When ScGd₂O₄Cl (I4mm) is calculated with r²SCAN, the average volume per atom is 16.7 Å^3/atom.
We ran GGA-PBEsol on AlPb3 (Pm-3m) and found that its average volume per atom is 27.6 Å^3/atom.
We ran r²SCAN on Pd₄MgScSi₄ (P4/mmm) (no spin) and found that its average volume per atom is 16.1 Å^3/atom.
We ran GGA-PBEsol on Zn2SSe (P-4m2) and found that its average volume per atom is 20.7 Å^3/atom.